DFT results

BaPbAu2As2 [P-3m1] | PBEsol | density of states within about 0.2 eV of the Fermi energy 0.161 states/eV per atom
CdZn4Te4Se [Imm2, #44], Cd 3d5/2 core electrons | HSE06 | electron binding energy with the valence band edge E_v taken as zero 402.26 eV
TaNb2Ni2Al7 [Cm] | PET-OMat-S (machine-learned potential) | G_VRH 78.84 GPa | E_Hill 197.8 GPa | Poisson's ratio ν_H in the Hill approximation 0.255 | speed of sound (longitudinal, polycrystalline) 6.259 km/s | v_t (polycrystal) 3.592 km/s | Θ_D (elastic) 479.1 K
silver indium disulfide (AgInS2) [R-3m, #166] | r2SCAN | number of electrons in occupied 4d states per Ag atom 9.8 | band center ε_4d − E_VBM of occupied Ag states -3.10 eV | number of electrons in occupied 5s states per In atom 0.9 | band center ε_5s − E_VBM of occupied In states -5.86 eV | number of electrons in occupied 5p states per In atom 1.6 | number of electrons in occupied 3p states per S atom 4.7
Ga4GeSb2Se [I-42m, #121] | derived from AMSET without the carriers' screening of phonons (r²SCAN's bands fitted to HSE06's, with spin-orbit coupling), and from the phonons' Boltzmann equation (r²SCAN+rVV10) | peak p-type ZT at 600 K with the lattice thermal conductivity scaled from 300 K 0.342
Zr5SnGe2 [I4/mcm, #140] | r2SCAN | unscreened free-electron (Drude) plasma energy 2.34 eV | minimum Drude plasma frequency over polarization directions 1.93 eV | lowest plasmon energy 16.90 eV | solar absorptivity of the opaque material 49 % | luminous transmittance of a 10 nm thick film 29 % | bandwidth of hyperbolic dispersion 0.00 eV
rhombohedral silver bismuth diselenide, vanadium incorporated on the Bi sublattice | r²SCAN with HSE06 band edges | acceptor ionization energy (0/-) 0.40 eV | trap depth E_c − E_t (0/-) 0.33 eV
SrCrP2O7 [P2_1/c, #14] | r²SCAN+U | one-dimensional rms displacement of Sr atoms at 0 K 0.042 Å | one-dimensional rms displacement of Cr atoms at 0 K 0.043 Å | one-dimensional rms displacement of P atoms at 0 K 0.041 Å | one-dimensional rms displacement of O atoms at 0 K 0.059 Å